Simulation summary

Task: estimate the MACE-MPA-0 (machine-learned potential) result for Ca8ZnCdO10 in R-3m.
Answer: unit-cell volume (hexagonal axes) 816.9 Å³, number of formula units Z 3 and volume per atom 13.62 Å³

Task: estimate the r2SCAN result for Sn$_{4}$AuSeS$_{2}$ in P2/m, no. 10.
Answer: unit-cell volume 194.0 Å³, number of atoms in the cell 8 and volume per atom 24.25 Å³

Q: What does GAM give for LuSF in P4/nmm, no. 129?
A: The unit-cell volume (6 atoms) is 97.02 Å³.

Q: What does PBE give for rock salt AgCl in Fm-3m, no. 225?
A: The unit-cell volume is 176.8 Å³ and the number of atoms in the cell is 8.